First-principles data

a learned potential, harmonic, on a structure that the potential relaxed and DFT didn't predicts that GeOs$_{2}$Se$_{2}$S [P2$_{1}$] (element: Ge) has an upper-to-lower edge frequency ratio of the lowest phonon band gap (machine-learning potential, 1 if no gap) of 1.1, a MLIP zero-point energy E$_{ZPE}$ of 41.1 meV atom⁻¹, a S$_{vib}$ (298 K, MLIP) of 160.2 J/(mol K), a germanium phonon band centre from a machine-learned interatomic potential of 213 cm⁻¹ and a √⟨u²⟩ per Cartesian direction for Ge at T = 298 K (machine-learned force field) of 0.061 Å.
a learned potential, harmonic, on a structure that the potential relaxed and DFT didn't predicts that Li2CdAl2Te5 [C2] has an upper-to-lower edge frequency ratio of the lowest phonon band gap (machine-learning potential, 1 if no gap) of 1.04, a MLIP zero-point energy E$_{ZPE}$ of 33.9 meV atom⁻¹ and a S$_{vib}$ (298 K, MLIP) of 366 J/(mol K).
PET-MAD, harmonic (on a structure that the potential relaxed and DFT didn't) predicts that AlSCl [Iba2] has an upper-to-lower edge frequency ratio of the lowest phonon band gap (machine-learning potential, 1 if no gap) of 1.04, a MLIP zero-point energy E$_{ZPE}$ of 47.1 meV atom⁻¹, a S$_{vib}$ (298 K, MLIP) of 87.6 J/(mol K) and a MLIP harmonic C$_{V}$(298 K) of 63.9 J/(mol K).
a learned potential, harmonic, on a structure that the potential relaxed and DFT didn't predicts that NaPtP [P2$_{1}$3] (element: P) has an upper-to-lower edge frequency ratio of the lowest phonon band gap (machine-learning potential, 1 if no gap) of 1.11, a MLIP zero-point energy E$_{ZPE}$ of 34.5 meV atom⁻¹, a S$_{vib}$ (298 K, MLIP) of 104.4 J/(mol K), a phosphorus phonon band centre from a machine-learned interatomic potential of 312 cm⁻¹ and a √⟨u²⟩ per Cartesian direction for P at T = 298 K (machine-learned force field) of 0.115 Å.
In experiments on NaSb (P21/c), the standard entropy is 99.8 J/(mol K) (298 K). a learned potential, harmonic, on a structure that the potential relaxed and DFT didn't predicts that NaSb [P2$_{1}$/c] (element: Na) has an upper-to-lower edge frequency ratio of the lowest phonon band gap (machine-learning potential, 1 if no gap) of 1, a MLIP zero-point energy E$_{ZPE}$ of 21.1 meV atom⁻¹, a S$_{vib}$ (298 K, MLIP) of 86.6 J/(mol K), a sodium phonon band centre from a machine-learned interatomic potential of 132 cm⁻¹ and a √⟨u²⟩ per Cartesian direction for Na at T = 298 K (machine-learned force field) of 0.174 Å.
a learned potential, harmonic, on a structure that the potential relaxed and DFT didn't predicts that Na$_{5}$LiB$_{6}$O$_{12}$ [C2] (element: Li) has an upper-to-lower edge frequency ratio of the lowest phonon band gap (machine-learning potential, 1 if no gap) of 1.02, a MLIP zero-point energy E$_{ZPE}$ of 100.3 meV atom⁻¹, a S$_{vib}$ (298 K, MLIP) of 418 J/(mol K), a lithium phonon band centre from a machine-learned interatomic potential of 268 cm⁻¹ and a √⟨u²⟩ per Cartesian direction for Li at T = 298 K (machine-learned force field) of 0.179 Å.
a learned potential, harmonic, on a structure that the potential relaxed and DFT didn't gives Ag$_{2}$GaTe$_{2}$Br [I$\bar{4}$m2] (element: Ag) an upper-to-lower edge frequency ratio of the lowest phonon band gap (machine-learning potential, 1 if no gap) of 1.12, a MLIP zero-point energy E$_{ZPE}$ of 20.1 meV atom⁻¹, a S$_{vib}$ (298 K, MLIP) of 284.4 J/(mol K), a silver phonon band centre from a machine-learned interatomic potential of 76 cm⁻¹ and a √⟨u²⟩ per Cartesian direction for Ag at T = 298 K (machine-learned force field) of 0.224 Å.
a learned potential, harmonic, on a structure that the potential relaxed and DFT didn't predicts that Sc$_{3}$RuC$_{4}$ [Immm] (element: Ru) has an upper-to-lower edge frequency ratio of the lowest phonon band gap (machine-learning potential, 1 if no gap) of 1.16, a MLIP zero-point energy E$_{ZPE}$ of 77.7 meV atom⁻¹, a S$_{vib}$ (298 K, MLIP) of 127.2 J/(mol K), a ruthenium phonon band centre from a machine-learned interatomic potential of 190 cm⁻¹ and a √⟨u²⟩ per Cartesian direction for Ru at T = 298 K (machine-learned force field) of 0.098 Å.
PET-OMAD, harmonic (on a structure that the potential relaxed and DFT didn't) predicts that CuBe$_{2}$InTe$_{4}$ [I$\bar{4}$2m] has an upper-to-lower edge frequency ratio of the lowest phonon band gap (machine-learning potential, 1 if no gap) of 1.04, a MLIP zero-point energy E$_{ZPE}$ of 35.4 meV atom⁻¹, a S$_{vib}$ (298 K, MLIP) of 281.6 J/(mol K) and a MLIP harmonic C$_{V}$(298 K) of 181.6 J/(mol K).
PET-MAD, harmonic, on a structure that the potential relaxed and DFT didn't gives MgPtAl$_{2}$ [Cmcm] (element: Pt) an upper-to-lower edge frequency ratio of the lowest phonon band gap (machine-learning potential, 1 if no gap) of 1.08, a MLIP zero-point energy E$_{ZPE}$ of 37.2 meV atom⁻¹, a S$_{vib}$ (298 K, MLIP) of 118.4 J/(mol K), a platinum phonon band centre from a machine-learned interatomic potential of 106 cm⁻¹, a mean force constant ⟨F⟩ of platinum calculated with a machine-learning interatomic potential of 159 N/m and a √⟨u²⟩ per Cartesian direction for Pt at T = 0 K (machine-learned force field) of 0.0314 Å.
a learned potential, harmonic, on a structure that the potential relaxed and DFT didn't gives KBa$_{3}$Ge$_{4}$ [Pmm2] an upper-to-lower edge frequency ratio of the lowest phonon band gap (machine-learning potential, 1 if no gap) of 1.16, a MLIP zero-point energy E$_{ZPE}$ of 19.9 meV atom⁻¹ and a S$_{vib}$ (298 K, MLIP) of 350.4 J/(mol K).
PET-OMAD, harmonic (on a structure that the potential relaxed and DFT didn't) predicts that Ag$_{2}$BaTe$_{2}$ [I4/mmm] (element: Ag) has an upper-to-lower edge frequency ratio of the lowest phonon band gap (machine-learning potential, 1 if no gap) of 1, a MLIP zero-point energy E$_{ZPE}$ of 14.7 meV atom⁻¹, a S$_{vib}$ (298 K, MLIP) of 259.5 J/(mol K), a MLIP harmonic C$_{V}$(298 K) of 123.0 J/(mol K), a silver phonon band centre from a machine-learned interatomic potential of 73 cm⁻¹ and a √⟨u²⟩ per Cartesian direction for Ag at T = 298 K (machine-learned force field) of 0.154 Å.